compound; symmetry; system; functional; result; experiment
HfZr3N4; P4/mmm, #123; -; SevenNet-0 (machine-learned potential); lowest zone-center optical phonon frequency (negative if imaginary) 66.25 cm⁻¹; -
ZrHf3N4; Pm-3m, #221; -; PW91; lowest zone-center optical phonon frequency (negative if imaginary) 142.6 cm⁻¹; -
TiW2CN2; P-6m2, #187; -; PBEsol; "lowest zone-center optical phonon frequency (negative if imaginary) 147.4 cm⁻¹; e-ph resistivity at 300 K (I ∥ ab) 16.51 μΩ·cm; e-ph resistivity at 300 K (I ∥ c) 74.38 μΩ·cm; electron-phonon mass enhancement parameter λ 0.132; electron MFP at 300 K 13.38 nm"; -
Nowotny–Juza LiZnP; -; ε_[001] = -1.5%, uniaxial; PBEsol; "lowest zone-center optical phonon frequency (negative if imaginary) 238.1 cm⁻¹; κ_L (⊥ c, 300 K) 10.20 W/(m·K)"; -
cubic Li2S; -; under +1.5% shear between [110] and [001]; revPBE; lowest zone-center optical phonon frequency (negative if imaginary) 300.5 cm⁻¹; -
LaLuAl2O6; P-3m1, #164; -; PBE; lowest zone-center optical phonon frequency (negative if imaginary) 83.74 cm⁻¹; -
Zn3NSb; Pm-3m, #221; -; PET-OMAD-S (machine-learned potential); lowest zone-center optical phonon frequency (negative if imaginary) -53.94 cm⁻¹; -
In2GaN3; P-3m1; +3% biaxial strain in the (0001) plane; r2SCAN; lowest zone-center optical phonon frequency (negative if imaginary) -73.44 cm⁻¹; -
γ-Mg2GeO4; -; -; PBEsol; "lowest zone-center optical phonon frequency (negative if imaginary) 204.2 cm⁻¹; orientation-averaged phonon thermal conductivity at 300 K 31.78 W/(m·K); κ_l,avg (300 K, no isotope scattering) 33.10 W/(m·K)"; -
wurtzite SiC; -; -; PET-MAD-S 1.6+D3(BJ) (machine-learned potential); "lowest zone-center optical phonon frequency (negative if imaginary) 261.3 cm⁻¹; orientation-averaged phonon thermal conductivity at 300 K 498.1 W/(m·K); κ_L (⊥ c, 300 K) 531.5 W/(m·K); c-axis component of the lattice thermal conductivity tensor at 300 K 431.3 W/(m·K); κ_l,avg (300 K, no isotope scattering) 549.4 W/(m·K)"; "SiC (4H, P63mc): thermal conductivity = 4.9 W/(cm K) (300 K); SiC (6H, P63mc): thermal conductivity = 4.9 W/(cm K) (single crystal, in the basal plane, 300 K, n-type, N impurity 1e17 per cm3, longitudinal heat flow), thermal conductivity = 273 W/(m K) (single crystal, along c, 300 K, semi-insulating)"
hexagonal close-packed Pb; -; -; PBEsol; lowest zone-center optical phonon frequency (negative if imaginary) 22.64 cm⁻¹; -
FeAs2; Pnnm, #58; ε_[100] = -1.5%, uniaxial; PBEsol; "lowest zone-center optical phonon frequency (negative if imaginary) 131.6 cm⁻¹; orientation-averaged phonon thermal conductivity at 300 K 39.99 W/(m·K); κ_l,avg (300 K, no isotope scattering) 40.22 W/(m·K)"; -